{"formula": "thallium cobaltinitrite", "sg": "Fm-3", "case": "(111) surface", "xc": "r2SCAN+rVV10", "remark": "about 1.0 eV more on a face of like energy", "surface semilocal electron affinity [eV]": 3.82, "surface semilocal ionisation energy [eV]": 5.43}
{"formula": "Rb2SiF6", "sg": "Fm-3m", "case": "(111) surface", "xc": "r2SCAN+rVV10", "surface semilocal electron affinity [eV]": -0.26, "surface semilocal ionisation energy [eV]": 8.11}